Simulation summary

- Sc2S3 in P-3m1: r2SCAN+D3(BJ) cell volume V 106.8 Å³, number of formula units Z 1